First-principles data

| crystal | space group | system | theory | result | experiment |
|---|---|---|---|---|---|
| rock-salt PbTe(100) surface | Fm3̄m | terminated by PbTe over PbTe, from the bulk band edges | HSE06 | surface electron affinity 3.74 eV | PbTe (Fm-3m): surface electron affinity 4.6 eV |
| Th₃Sb₄ | I4̄3d | - | r2SCAN+rVV10 | distance to the next valence band 0.00 eV | - |
| VNbGe₄ | C2/m | - | r2SCAN | unscreened plasma energy of free electrons 4.90 eV; least unscreened plasma energy over polarisations 3.98 eV; lowest plasmon 19.25 eV; sunlight absorbed by an opaque piece 43 %; daylight through a 10 nm film 16 %; width of hyperbolic range 0.00 eV | - |
| Bi₂NdRb₃S₆ | C2/m | - | r2SCAN+rVV10 | field gradient Vzz (Bi) -0.97 ×10²¹ V/m²; field gradient's asymmetry (Bi) 0.08; quadrupole coupling size (Bi) 9.95 MHz; highest NQR line (Bi) 1.66 MHz | - |